Calculated properties

1. C2/m Al2O3(100) on Fm-3m Au(100): r2SCAN+rVV10 (remark: this method missed its lab check) electronic contribution to the film's out-of-plane dielectric constant 3.02
2. cubic BaZrO$_3$ (110) on fcc Ni (110): r2SCAN+rVV10 (remark: this method missed its lab check) electronic contribution to the film's out-of-plane dielectric constant 4.51